Within r2SCAN+rVV10, ordered CaI1.5Br0.5 [P-3m1] is found to have a unit cell volume of 463.6 Å³ and a number of atoms in the cell of 12.

Ga2NP [P-4m2] was studied in PBEsol, where its unit cell volume equals 61.48 Å³ and its number of atoms in the cell equals 4.

Ge2SSe5Sn [Cm] was studied in r2SCAN+D3(BJ), where its unit cell volume (18 atoms) equals 424.3 Å³.

W4Mo3 [I4/mmm] was studied in PBEsol, where its unit cell volume (Z = 2) equals 217.8 Å³ and its volume per atom equals 15.56 Å³.